MgZn2O3 (Imm2) by PET-OMAD-S (machine-learned potential) → unit cell volume (12 atoms) 142.1 Å³
Cs2PoCl6 (Fm-3m) by r2SCAN+rVV10 → volume of the conventional unit cell 1143 Å³, number of atoms in the cell 36
PtNiAl4 (I422) by EAM (force field) → unit cell volume (Z = 2) 192.9 Å³
Y4MgCo (F-43m) by r2SCAN → unit cell volume (Z = 16) 2546 Å³, volume per atom 26.52 Å³
NbCrAl (Amm2) by r2SCAN → cell volume V 360.2 Å³, number of formula units Z 8
ThCH (C2/m) by r2SCAN → unit cell volume 177.6 Å³, number of atoms in the cell 12
MnFe4Si3 (Amm2) by r2SCAN → cell volume 371.2 Å³, number of atoms in the cell 32
Ti3VO8 (C222) by r2SCAN → unit-cell volume (Z = 2) 271.7 Å³
Ni(BF4)F (I-4) by r2SCAN+U → unit cell volume 633.4 Å³, number of formula units Z 8
Ti2Rh (I4/mmm) by r2SCAN → unit cell volume (6 atoms) 91.21 Å³, volume per atom 15.20 Å³
C27H20OSe2 (P-1) by r2SCAN+D3(BJ) (remark: doubtful: the cell isn't fully relaxed) → unit-cell volume (Z = 2) 1041 Å³, volume per atom 10.41 Å³
CsYSe2 (R-3m) by PBEsol → unit cell volume (hexagonal axes) 375.6 Å³, number of formula units Z 3